When InCrSe2 in R3m is calculated with r2SCAN, the zz component of the In electric-field-gradient tensor in its principal axis system is -2.98 ×10²¹ V/m², the η of the EFG at In is 0.00, the magnitude of e²qQ/h at the In site is 55.6 MHz, the highest NQR transition frequency for In is 9.27 MHz, the zz component of the Cr electric-field-gradient tensor in its principal axis system is 0.96 ×10²¹ V/m² and the η of the EFG at Cr is 0.00.
When valence-band holes in stannite CdAg₂GeSe₄ in I4̄2m is calculated with r2SCAN + SOC (remark: The undoped crystal's own electrons and holes change the coefficient by 10 μV/K or more up to 10¹⁹ per cm³ at 600 K and up to 10²⁰ at 900 K, and the second set's often at heavier doping and lower temperature too. Those values, of which some even have their sign reversed, hang on the gap, and on giving electrons and holes the same relaxation time. r2SCAN usually makes a gap too narrow. HSE06 gives these bands a gap of 0.81 eV), the (S²σ/τ)_max at T = 300 K is 16 ×10¹⁰ W/(m K² s), the (S²σ/τ)_max at T = 600 K is 41 ×10¹⁰ W/(m K² s) and the (S²σ/τ)_max at T = 900 K is 60 ×10¹⁰ W/(m K² s).